First-principles data

CuAu-I ordered In0.5Ga0.5As (#115) (temperature: 300) was studied in r2SCAN+rVV10, where its lattice thermal conductivity along the c axis at 300 K (BTE, r2SCAN) equals 18.62 W/(m K). As measured, In0.5Ga0.5As (alloy, F-43m) has a thermal conductivity of 0.05 W/(cm K) (polycrystal, lattice part, minimum of the alloy series).

Within r2SCAN+rVV10, kesterite Cu2ZnSiTe4 (temperature: 300) is found to have a lattice thermal conductivity along the c axis at 300 K (BTE, r2SCAN) of 8.44 W/(m K).

LaTaO4 (Pna21) (temperature: 300) was studied in r2SCAN, where its lattice thermal conductivity along the c axis at 300 K (BTE, r2SCAN) equals 2.25 W/(m K).

Be2B2O5 (C2) (temperature: 300) was studied in r2SCAN, where its lattice thermal conductivity along the c axis at 300 K (BTE, r2SCAN) equals 57.19 W/(m K).